First-principles data

intermetallic PdPt3Ga2 (space group Pmc21, #26) was studied in r2SCAN, where its interband ε2 (0.5 eV) equals 55, its interband ε2 (0.75 eV) equals 42, its interband ε2 (1 eV) equals 34, its interband ε2 (1.25 eV) equals 37, its interband ε2 (1.5 eV) equals 34 and its interband ε2 (2 eV) equals 21. intermetallic Zr2TiPd (space group P4/mmm, #123) was studied in r2SCAN, where its nearest neighbours (Zr–Pd) equals 2.91 Å and its nearest neighbours (Zr–Ti) equals 2.95 Å.